At the r²SCAN+U+rVV10 level, I₆Rb₂TlV (R3̄, rhombohedral) shows a band centre from the valence band top (filled shells, V 3d) of -1.76 eV, an electrons per atom (filled shells, I 5p) of 5.5 and a band centre from the valence band top (filled shells, I 5p) of -1.52 eV. At the DFT (r2SCAN) level, Hf₁₀Sb₅V (I422, tetragonal) shows a states at the Fermi level of 0.66 per eV per atom. At the r²SCAN+rVV10 level, AsCsPb (R3m, rhombohedral) shows an energy above hull of 17 meV/atom, a cohesive energy of 2.79 eV/atom, a density of 6.22 g/cm³ and a formation energy with spin-orbit coupling of -0.463 eV/atom. At the DFT (r2SCAN) level, AlCoGa₂ (Cmcm, orthorhombic) shows a quadrupole coupling size (Ga) of 20.1 MHz, a highest NQR line (Ga) of 10.3 MHz, a field gradient Vzz (Al) of -3.69 ×10²¹ V/m², a field gradient's asymmetry (Al) of 0.68, a quadrupole coupling size (Al) of 13.1 MHz and a highest NQR line (Al) of 3.65 MHz. At the DFT (PBEsol) level, a (112̄0) slab of Cs₅CuSb₂ (R3̄m, rhombohedral) (slab thickness = 6.3 Å) shows a surface electron affinity of 1.31 eV. According to r²SCAN+rVV10 with HSE06 band edges, F4̄3m BP (110) deposited on Pa3̄ SrN₂O₆ (110) has a valence offset (film less substrate) of 4.23 eV and a conduction offset (film less substrate) of 0.40 eV. At the SCAN level, HfIr₆Ru (P4/mmm, tetragonal) shows a density of states within about 0.2 eV of the Fermi level of 0.694 states/eV per atom. According to DFT (r2SCAN), Co₅CuHf₆ (Immm, orthorhombic) has a magnetic moment of 0.35 μB/atom. According to DFT (r2SCAN), MnSe₃SrZn (Cmcm, orthorhombic) (remark: elastically unstable) has an elastic constant (C11) of 109 GPa, an elastic constant (C12) of 30.9 GPa, an elastic constant (C13) of 27.8 GPa, an elastic constant (C22) of 78.3 GPa, an elastic constant (C23) of 20.6 GPa and an elastic constant (C33) of 55.3 GPa. According to LAK, GeNiV (P6̄m2, hexagonal) (remark: doubtful: it includes the strain energy of another functional's geometry) has a formation energy of -0.17 eV/atom. At the DFT (PBEsol) level, Ga5As2Sb3 (R3m) shows a lowest optical phonon at the zone centre (negative if imaginary) of 34.33 cm⁻¹. According to HSE06 + spin-orbit coupling, the Ge/ZnTe₀.₀₆₂₅Se₀.₉₃₇₅ heterojunction on a (110) Ge substrate (remark: this method failed a lab check: barrier for electrons) has an electron barrier from the first layer into the second of 0.076 eV. At the PBEsol+DMFT at 600 K with a fixed double counting level, Hf₃Mg₄N₈V (R3̄m, rhombohedral) (double counting: fixed, bands: pbesol, kelvin: 600) shows a magnetic ions' share of the states at the poorer edge of the gap by DMFT, taken as 0 if there is no gap or a wide band sets it of 0.00 %. According to DFT (r2SCAN), Co₁₀GeSi (Imm2, orthorhombic) has a magnetic moment of 1.40 μB/atom. At the DFT (r2SCAN) level, KY3F10 (Fm-3m) shows a mean Bader basin volume (K) of 19.3 Å³, a mean Bader basin volume (Y) of 11.6 Å³ and a mean Bader basin volume (F) of 13.7 Å³. According to r²SCAN+rVV10, K₂Se₄SiZn (Fddd, orthorhombic) has a field gradient Vzz (K) of -1.28 ×10²¹ V/m², a field gradient's asymmetry (K) of 0.37, a quadrupole coupling size (K) of 1.87 MHz, a highest NQR line (K) of 0.957 MHz, a field gradient Vzz (Zn) of -0.97 ×10²¹ V/m² and a field gradient's asymmetry (Zn) of 0.45. At the DFT (r2SCAN) level, the (11-21) surface of Sc3Cu2Ga (P-3m1) shows a surface energy of 1.55 J/m2. At the r²SCAN + spin-orbit coupling level, AsC₂O₆Rb (C2/c, monoclinic) shows a r2SCAN gap with the coupling of 5.09 eV. According to DFT (r2SCAN), Br₂Na₄O (I4/mmm, tetragonal) has a bulk over shear modulus of 1.67, a longitudinal sound speed of 4.14 km/s, a transverse sound speed of 2.39 km/s, a mean sound speed of 2.65 km/s, a Debye temperature of 285 K and a minimum lattice thermal conductivity of 0.65 W/(m K). According to DFT (r2SCAN), B₂Mg₂MoRh₅ (P4/mbm, tetragonal) has a plasma frequency of 3.61 eV, a rms Fermi velocity of 4.37 ×10⁵ m/s, a resistivity times mean free path of 18.0 ×10⁻¹⁶ Ω m², a lowest plasma frequency of 2.81 eV, a highest plasma frequency of 4.82 eV and a resistivity times mean free path along best axis of 9.85 ×10⁻¹⁶ Ω m². According to DFT (r2SCAN), MgCu15Zn4 (P4/mmm) has an electrons per atom (filled shells, Cu 3d) of 9.8, a band centre from the Fermi level (filled shells, Cu 3d) of -3.23 eV, an electrons per atom (filled shells, Zn 3d) of 10 and a band centre from the Fermi level (filled shells, Zn 3d) of -7.73 eV. According to HSE06 + spin-orbit coupling, n-type conduction in C₄H₆ClLiO₆ (P1̄, triclinic) (remark: The electrons are so heavy that they may hop rather than move in bands, which the calculation assumes) has a Seebeck coefficient at 300 K (doping 1e+18 per cm³) of -708 μV/K, a Seebeck coefficient at 300 K (doping 1e+19 per cm³) of -510 μV/K, a Seebeck coefficient at 300 K (doping 1e+20 per cm³) of -312 μV/K and a Seebeck coefficient at 300 K (doping 1e+21 per cm³) of -126 μV/K. According to DFT (r2SCAN), Ga₂Ni₄Sr₃ (C2/m, monoclinic) has a resistivity times mean free path along worst axis of 55.8 ×10⁻¹⁶ Ω m². At the r²SCAN+rVV10 level, C₆H₁₈B₃Cl₆N₃Si₃ (R3c, rhombohedral) shows a mean Bader charge (N) of -1.91 e, a mean Bader charge (H) of 0.11 e, a mean Bader charge (Si) of 2.93 e, a mean Bader charge (B) of 2.21 e, a mean Bader charge (C) of -1.16 e and a mean Bader charge (Cl) of -0.79 e. According to DFT (r2SCAN), PdV₅W₄ (P4/mmm, tetragonal) has an absorption of a small sphere in water (400 to 700 nm) of 12 μm²/μm³ and an absorption of a small sphere in water (700 to 1350 nm) of 3.4 μm²/μm³. According to hybrid DFT (HSE06), O₈Sr₂Te₃ (C2/c, monoclinic) has a calculated least direct gap of 5.03 eV, a calculated band gap with spin-orbit coupling of 5.01 eV and a calculated least direct gap with spin-orbit coupling of 5.01 eV. At the DFT (r2SCAN) level, LaRhGa4 (Pmma) shows a resistivity times mean free path along worst axis of 50.7 ×10⁻¹⁶ Ω m². At the DFT (r2SCAN) level, InLa₂Pd₄Sn₃ (P4̄m2, tetragonal) shows a reflectance (450 nm) of 30 %, a reflectance (550 nm) of 52 %, a reflectance (633 nm) of 57 % and a reflectance (650 nm) of 57 %. According to DFT (r2SCAN), Ge₂La₂Pd₅ (P4/mmm, tetragonal) has a permittivity at 633 nm (ε1) of -2.3 and a permittivity at 633 nm (ε2) of 20. At the DFT (r2SCAN) level, the (20-3) surface of Ag16In15AlSe16S16 (C2) shows a surface energy of 0.40 J/m2. At the DFT (PBEsol) level, Mn₄NiTa₅ (P4/mmm, tetragonal) (under 4 GPa) shows a density of states within about 0.2 eV of the Fermi level of 0.569 states/eV per atom. At the DFT (r2SCAN) level, AlInTe₃ (Cc, monoclinic) shows a powder d of 96.0 pm/V, a largest d with pump and harmonic polarised alike of 202 pm/V and a Miller ratio of 0.253 pm/V.